{"formula": "hexagonal barium copper silver phosphide Ba2CuAgP2", "sg": "P-6m2, hexagonal", "xc": "r2SCAN+rVV10", "electrons per atom (filled shells, Ba 5p)": 6.0, "band centre from the Fermi level (filled shells, Ba 5p) [eV]": -13.85, "electrons per atom (filled shells, Cu 3d)": 9.8, "band centre from the Fermi level (filled shells, Cu 3d) [eV]": -3.17, "electrons per atom (filled shells, Ag 4d)": 9.8, "band centre from the Fermi level (filled shells, Ag 4d) [eV]": -5.49}
{"formula": "orthorhombic CsN2H5S2O6", "sg": "P212121, orthorhombic", "xc": "r2SCAN+rVV10", "electrons per atom (filled shells, Cs 5p)": 6.0, "band centre from the valence band top (filled shells, Cs 5p) [eV]": -5.55, "electrons per atom (filled shells, N 2p)": 4.2, "band centre from the valence band top (filled shells, N 2p) [eV]": -5.54, "electrons per atom (filled shells, H 1s)": 0.5, "band centre from the valence band top (filled shells, H 1s) [eV]": -7.42}